DFT results

[Eliashberg theory (on r²SCAN's linear response, with PBEsol's spin-orbit correction)] Ba₂TaO₄ [I4/mmm]: electron–phonon coupling constant times mean square phonon energy (r2SCAN, including any spin–orbit correction) = 485 meV², logarithmic average phonon frequency ω_log in r2SCAN, including any spin-orbit correction = 24.2 meV